Computed values

NiGe2 (space group Fm-3m) by r2SCAN, for its lowest face => surface energy γ 0.80 J/m², work function Φ 4.55 eV